Computed values

## ordered ZnSn0.5Ge0.5P2 in I-4
r2SCANh results
electronic permittivity: 9.75
lowest optical vibration at Γ: 95 cm⁻¹
highest vibration at Γ, with the longitudinal shift: 391 cm⁻¹

## Zr2Sb2O7 in Cc
r²SCAN results
shear modulus: 40 GPa
Young's modulus: 100 GPa

## ordered TiSe0.5S1.5 in Pm
r2SCAN+rVV10 results
nearest neighbours (Ti–S): 2.41 Å
nearest neighbours (Ti–Se): 2.55 Å

## ZrO2/crystalline NbZrC2 interface, with 7 interfacial O atoms per nm²
r2SCAN with HSE06 band edges results
remark: a learned potential made the glass; doubtful
hole barrier: 4.204 eV

## Na2ZrF6 in P-31m, neutral O interstitial, 27-atom cell, from the pure elements
MACE-MPA-0 (machine-learned potential) results
defect formation energy: 2.53 eV

## NiHfTe in Cmcm
r2SCAN+rVV10 results
field gradient Vzz (Ni): 9.93 ×10²¹ V/m²
field gradient's asymmetry (Ni): 0.50
quadrupole coupling size (Ni): 38.9 MHz
highest NQR line (Ni): 20.2 MHz
field gradient Vzz (Hf): 12.8 ×10²¹ V/m²
field gradient's asymmetry (Hf): 0.90

## Zr2VPdN in P4/mmm
r²SCAN results
mean interband ε2 from 800 to 2500 nm: 28

## Mg3Ni3MnO8 in R-3m
r2SCAN+U results
elastic constant (C11): 308 GPa
elastic constant (C12): 92.9 GPa
elastic constant (C13): 100 GPa
elastic constant (C33): 306 GPa
elastic constant (C44): 103 GPa
elastic constant (C14): 3.5 GPa

## MgZrIrAl in F-43m
r²SCAN results
nearest neighbours (Mg–Al): 2.78 Å
nearest neighbours (Mg–Zr): 2.78 Å
nearest neighbours (Zr–Ir): 2.78 Å

## LiMg2Tl in Fm-3m
r²SCAN results
remark: metallic, and in good metals electrons carry most of the heat
bulk over shear modulus: 1.90
longitudinal sound speed: 3.58 km/s
transverse sound speed: 1.99 km/s
mean sound speed: 2.22 km/s
Debye temperature: 241 K
minimum lattice thermal conductivity: 0.56 W/(m K)

## Ba2MgIn in Fm-3m
r²SCAN results
states at the Fermi level: 0.91 per eV per atom

## Cd2HgZnTe4 in Amm2
r²SCAN results
volume: 33.6 Å³/atom

## rhombohedral BiAlO3(11-20) grown on vacancy-ordered double perovskite Cs2ZrCl6(110)
r2SCAN+rVV10 results
shortest distance across: 1.96 Å

## SnGe2SSeTe in Cm
MACE-MPA-0 (machine-learned potential) results
transverse speed of sound in a polycrystal: 1.496 km/s
elastic Debye temperature: 165.6 K

## wolframite indium orthoniobate, Nb self-interstitial
r2SCAN with HSE06 band edges results
unpaired electrons (charge +5): 0.00
unpaired electrons (charge +4): 1
unpaired electrons (charge +2): 1
unpaired electrons (charge 0): 1
unpaired electrons (charge -1): 0.00

## Hf3Co2Ru in P4/mmm
r²SCAN results
resistivity times mean free path along worst axis: 22.8 ×10⁻¹⁶ Ω m²
spin polarisation of current: 33 %

## KPaPd2Sb2 in P-3m1
r2SCAN+rVV10 results
energy above hull: 14 meV/atom
cohesive energy: 4.39 eV/atom
density: 7.70 g/cm³
formation energy with spin-orbit coupling: -0.694 eV/atom

## C8H17BrN2 in P2_1
r2SCAN+rVV10 results
bulk modulus: 13 GPa

## beta-SDU
r²SCAN results
remark: has imaginary modes
electronic permittivity: 4.03
refractive index: 2.01
birefringence: 0.351
reflectance below the gap: 0.112
electronic polarisability: 19.2 Å³ per formula unit
highest polar longitudinal frequency: 886 cm-1

## W2Ta3Ni in P4/mmm, shear strain of +6.75% between the [001] and [100] directions
MN15-L results
density of states within about 0.2 eV of the Fermi level: 0.886 states/eV per atom

## La12Ga5Al in Immm
r²SCAN results
states at the Fermi level: 0.89 per eV per atom

## Hf-terminated SrHfO3(010) with a Co(0001) overlayer
r2SCAN+rVV10 results
spacing: 1.96 Å

## Co7Sb2O12 in C2
r2SCAN+U results
magnetisation: 0.15 T

## HfTiGe2C4 in P3m1
PET-MAD-S 1.6+D3(BJ) (machine-learned potential) results
volume: 13.2 Å³/atom

## CuBSe2 in C2/m, p-type transport
r2SCAN + SOC results
remark: The undoped crystal's own electrons and holes change the coefficient by 10 μV/K or more up to 10²¹ per cm³ at 300 K, up to 10²¹ at 600 K and up to 10²¹ at 900 K, and the second set's often at heavier doping and lower temperature too. Those values hang on the overlap, and on giving electrons and holes the same relaxation time. r2SCAN can close a real gap
Seebeck coefficient at 300 K (doping 1e+18 per cm³): 12 μV/K
Seebeck coefficient at 300 K (doping 1e+19 per cm³): 12 μV/K
Seebeck coefficient at 300 K (doping 1e+20 per cm³): 13 μV/K
Seebeck coefficient at 300 K (doping 1e+21 per cm³): 13 μV/K

## Rb2ScNp3O12 in R-3m
HSE results
calculated gap of one spin: 3.33 eV

## Li2ZrSnSe4 in P2/m
HSE results
calculated band gap with spin-orbit coupling: 0.00 eV

## NbSi2C3 in P6_3mc
MACE-MPA-0 (machine-learned potential) results
bulk modulus: 153 GPa

## vanadium(IV) sulfide (VS2) in R3m
r2SCAN+rVV10 results
volume: 17.6 Å³/atom

## BaMg5As4 in P-3m1
r2SCAN shifted to the HSE06 gap results
calculated onset above band gap: 0.56 eV
onset of direct absorption at 10 per μm: 2.26 eV
direct absorption at 589 nm: 2.9 per μm
efficiency of an ideal solar cell 0.5 μm thick by direct absorption: 17.3 %

## Rb3Ag2F6 in I4/mmm
r²SCAN results
colour CIELAB (L*): 20
colour CIELAB (a*): 10
colour CIELAB (b*): 5
colour CIELAB (C*): 11

## CdInBr2F in P21/m
r2SCAN+rVV10 results
mean Bader basin volume (Cd): 16.4 Å³
mean Bader basin volume (In): 32.6 Å³
mean Bader basin volume (Br): 35.4 Å³
mean Bader basin volume (F): 14.2 Å³